Calculated properties

With HSE06, we obtain for orthorhombic lutetium hafnate (No. 65) a formation energy of -3.48 eV/atom.
Calculations on ZrW3Al2C2 (P3m1) with PBEsol yield a volume of 13.9 Å³/atom.
With r²SCAN, we obtain for orthorhombic Y2InAs (yttrium indium arsenide) (No. 63) a magnetic moment of 0.00 μB/atom.
Calculations on BaAl2S4 (I-4) with HSE06 yield a magnetic moment of 0.00 μB/atom.
Calculations on rhombohedral PdZrF6 (palladium zirconium fluoride) (No. 148) with r²SCAN yield a magnetic moment of 0.00 μB/atom.
Calculations on tetragonal Os2CuSnSb4 (osmium copper tin antimonide) (No. 121) with r²SCAN yield a shear modulus of 7 GPa and a Young's modulus of 20 GPa.
With r²SCAN, we obtain for RbSeO2F (P31) an electronic permittivity by r2SCAN of 2.74.
Measurements on KBF4 (Pnma) find a density of 2.5 g/cm³ (printed as relative density). Calculations on tetragonal potassium fluoborate (No. 88) with r2SCAN0 yield a computed least direct gap of 11.79 eV and a density of 2.63 g/cm³.
Calculations on full-Heusler LiIrGa2 with PBEsol yield an elastic constant C44 of 88.92 GPa and a Poisson's ratio (Hill average) of 0.359.
Calculations on rhombohedral Sr2Pb3F10 (strontium lead fluoride) (No. 166) with HSE06 yield a computed band gap of 5.96 eV.
With r²SCAN, we obtain for TiNb2 (C2/m) a logarithmic mean energy of the phonons that couple in r2SCAN of 14.6 meV, a London penetration depth without defects in r2SCAN of 65 nm, a coherence length without defects in r2SCAN of 14 nm, a spread of the superconducting gap over the Fermi surface in r2SCAN of 22 % and a product of λ and the phonons' mean square energy in r2SCAN of 328 meV².
With PBEsol, we obtain for RhO2 (P42/mnm) (-1.5% biaxial strain in the (110) plane) a density of states within about 0.2 eV of the Fermi level of 0.574 states/eV per atom, a Drude plasma energy (mean over directions) of 3.759 eV, a resistivity times mean free path, ρλ (mean over directions) of 11.12 10⁻¹⁶ Ω m², an energy relative to the unstrained cell of 9.745 meV/atom and a mean in-plane stress, positive in tension of -10.48 GPa.